First-principles data

- tetragonal double perovskite Ba₂TbTaO₆: r²SCAN r2SCAN Boltzmann-transport lattice thermal conductivity κ_l along the best-conducting direction at room temperature 1.91 W/m-K, MFP below which phonons contribute 50% of κ_lat at room temperature (r²SCAN, BTE) 1.7 nm, average LTC at room temperature excluding isotope scattering, from r2SCAN Boltzmann transport calculations 1.84 W/m-K, four-phonon scattering fraction for heat-carrying modes at room temperature from the Boltzmann transport equation with r2SCAN 23 %
- BiSbO₃ [Pna2₁], temperature: 300: r²SCAN r2SCAN Boltzmann-transport lattice thermal conductivity κ_l along the best-conducting direction at room temperature 1.47 W/m-K, lattice thermal conductivity along the least conductive direction at room temperature (BTE, r2SCAN) 0.67 W/m-K, κ_ph anisotropy ratio (max/min, 300 K, r2SCAN-BTE) 2.18, average LTC at room temperature excluding isotope scattering, from r2SCAN Boltzmann transport calculations 1.13 W/m-K, average phonon linewidth-to-frequency ratio at room temperature from the Boltzmann transport equation with r2SCAN 4.6 %, coherence fraction κ_C/(κ_P + κ_C) at room temperature from r2SCAN BTE calculations 28 %